DFT results

crystal & space group & functional & result \\
\hline
monoclinic Cs2ThCl4IBr & No. 8 & MS0 & cell volume V (18 atoms) 700.8 Å³; volume per atom 38.93 Å³ \\
La2Lu2SiGeO & Cmcm & SevenNet-l3i5 (machine-learned potential) & cell volume V 649.8 Å³; number of formula units Z 4 \\
CsAgPb2Br6 & P4/mmm & DFT (PBEsol) & cell volume V 387.1 Å³; number of formula units Z 1 \\
rhombohedral Sr2TeS & No. 166 & r2SCANh & cell volume V (hexagonal axes) 387.5 Å³; number of atoms in the cell 12 \\
trigonal Ba3TeSe2 & No. 164 & r2SCAN+rVV10 & cell volume V 229.9 Å³; number of formula units Z 1; volume per atom 38.31 Å³ \\
orthorhombic K2CuAs & No. 63 & DFT (PBE) & cell volume V 460.2 Å³; number of atoms in the cell 16; volume per atom 28.76 Å³ \\
Tl2Sn2S5 & C2/c & r2SCAN+rVV10 & cell volume V (Z = 4) 935.6 Å³ \\
Ti3MoC2Se2 & P3m1 & DFT (PBE) & cell volume V 108.8 Å³; number of formula units Z 1; volume per atom 13.60 Å³ \\
cubic potassium thioarsenate (K3AsS4) & No. 217 & HSEsol & cell volume V (16 atoms) 438.6 Å³; volume per atom 27.41 Å³ \\
δ-WN & P-6m2 & r2SCAN meta-GGA & cell volume V 20.31 Å³; number of atoms in the cell 2 \\
NiAs-type magnesia & No. 194 & vdW-DF-C09 & cell volume V 38.73 Å³; number of atoms in the cell 4 \\
trigonal Ba3Ti2VO8 & No. 164 & r2SCAN+U & cell volume V 217.7 Å³; number of atoms in the cell 14 \\
trigonal Cu2AlGaO4 & No. 149 & DFT (PBEsol) & cell volume V 250.4 Å³; number of formula units Z 3 \\
hexagonal samarium mononitride (SmN) & No. 186 & r2SCAN meta-GGA & cell volume V (4 atoms) 75.28 Å³ \\
tetragonal Fe3Ni4Al & No. 139 & MACE-MPA-0 (machine-learned potential) & cell volume V 186.9 Å³; number of atoms in the cell 16 \\
trigonal Sr3Cu2IrO9 & No. 164 & r2SCAN meta-GGA & cell volume V (15 atoms) 177.0 Å³; volume per atom 11.80 Å³ \\